Calculated properties

r²SCAN+rVV10 shifted to the HSE06 gap run on orthorhombic BaBr₂ finished: refractive index at long wavelengths = 1.88, electronic permittivity = 3.52, refractive index at 589 nm = 1.91, birefringence at long wavelengths = 0.013, birefringence at 589 nm = 0.014, Abbe number = 34; vs lab value: refractive index 1.75 (single value)